Calculated properties

Task: estimate the r2SCAN+U result for orthorhombic CaVO$_3$ [Pnma].
Answer: mean linear thermal expansion (100 K) 3.5 ppm/K, mean linear thermal expansion (200 K) 6.6 ppm/K, mean linear thermal expansion (300 K) 8.0 ppm/K, mean linear thermal expansion (400 K) 8.6 ppm/K, mean linear thermal expansion (500 K) 9.0 ppm/K and mean linear thermal expansion (700 K) 9.3 ppm/K

Task: estimate the r2SCAN meta-GGA result for Pd$_2$Si [Fm-3m].
Answer: density of states within about 0.2 eV of the Fermi level 0.558 states/eV per atom and mean Fermi velocity 5.852 10⁵ m/s